First-principles data

Formula, Space group, Functional, Result
BaCa₃Al₈, P3m1, PET-OMat-S (machine-learned potential), C44 33.57 GPa; VRH Poisson's ratio 0.201; polycrystalline longitudinal sound velocity 5.841 km s⁻¹; transverse wave speed cT in a polycrystalline solid 3.575 km s⁻¹; elastic Debye temperature θD 414.2 K
SrFe2O6, P-31m, GGA-PBEsol, C44 43.52 GPa; largest atomic spin magnetic moment 2.237 Bohr magnetons; VRH Poisson's ratio 0.319; polycrystalline longitudinal sound velocity 6.280 km s⁻¹; transverse wave speed cT in a polycrystalline solid 3.235 km s⁻¹; elastic Debye temperature θD 467.5 K
Ca₂Ag₆AlGa₃, P6̄m2, PET-OMat-S (machine-learned potential), C44 27.06 GPa; VRH Poisson's ratio 0.312; polycrystalline longitudinal sound velocity 4.039 km s⁻¹; transverse wave speed cT in a polycrystalline solid 2.110 km s⁻¹; elastic Debye temperature θD 257.0 K
TaV₅, P3̄m1, PET-OMat-S (machine-learned potential), C44 33.39 GPa; VRH Poisson's ratio 0.443; polycrystalline longitudinal sound velocity 4.777 km s⁻¹; transverse wave speed cT in a polycrystalline solid 1.527 km s⁻¹; elastic Debye temperature θD 213.3 K